First-principles data

| Formula | Symmetry | Case | Theory | Remark | E_surf [J/m²] |
|---|---|---|---|---|---|
| Bi2Sb | Pmma, no. 51 | (0 3 1) face | r2SCAN+rVV10 | - | 0.4 |
| Ba7I2F12 | P-6, no. 174 | (10-10) face | r2SCAN | - | 0.4 |
| CaNi5 | P6/mmm | (10-11) surface, ending in half a plane of Ni over Ni and CaNi2 | r2SCAN | - | 2.0 |
| Rb2CuTaS4 | Fddd | (100) surface, 6.9 Å film | PBEsol | - | 1.1 |
| Sr2Rh3Ir | R-3m | (10-11) surface, ending in half a plane of Rh over Sr | r2SCAN | - | 1.2 |
| Te | Pm-3m | (311) surface, 9.5 Å film | LDA | - | 0.4 |
| Mn2Na3SbO6 | C2/m, no. 12 | (1 0 -1) face, top layer O, then Na3Mn2SbO4 | r2SCAN+U | - | 0.8 |
| Hf4FeCo | I422 | (110) surface, ending in half a plane of Hf over Hf | r2SCAN | - | 2.1 |
| Mg2BaGe2 | I4/mmm, no. 139 | (1 0 3) face, top layer Mg, then Ge | r2SCAN | - | 0.6 |
| Hf3C2O | C2/m, no. 12 | (1 0 -2) face | r2SCAN+rVV10 | - | 2.2 |
| L12 Al3Y | Pm-3m, no. 221 | (2 2 1) face | r2SCAN | - | 1.1 |
| Al2CaO4 | P21/m, no. 11 | (1 2 -1) face | r2SCAN | - | 1.3 |
| ZrIn2Te3 | C2/m, no. 12 | (0 1 0) face, thickness t = 19.2 Å | LDA | - | 0.7 |
| InPd | P213, no. 198 | (0 0 1) face, thickness t = 5.2 Å | PBEsol | - | 1.1 |
| NiB | I41/amd, no. 141 | (1 1 0) face, thickness t = 5.2 Å | PBEsol | - | 1.8 |
| Nb5Si3 | P63/mcm, no. 193 | (10-12) face | r2SCAN | - | 2.0 |
| ordered Ge0.1875Si0.8125 | P1, no. 1 | (1 0 0) face | r2SCAN | may be polar | 1.6 |
| Th9La3Sb13Te3 | R3, no. 146 | (10-14) face | r2SCAN+rVV10 | - | 1.1 |
| PbFe5Y12 | Immm, no. 71 | (1 1 0) face | LDA | - | 1.2 |
| SnTlPS4 | Pna21, no. 33 | (0 1 0) face, top layer Tl (out of TlPS), then S, S, PS (out of TlPS), Sn, S, S, Sn, TlPS, S, S, S, S, TlPS and Sn | r2SCAN+rVV10 | - | 0.3 |
| SmBiO3 | R-3 | (0001) surface | r2SCAN | - | 0.2 |
| MoSc5N6 | C2/m, no. 12 | (1 0 -1) face | r2SCAN | - | 1.4 |
| ZnNi2PdSc4 | R-3m, no. 166 | (10-10) face, thickness t = 6.5 Å | HSE06 | doubtful: it includes the strain energy of another functional's geometry | 1.5 |
| CmO2 | Fm-3m, no. 225 | (1 1 1) face, thickness t = 9.3 Å | PBEsol | - | 0.8 |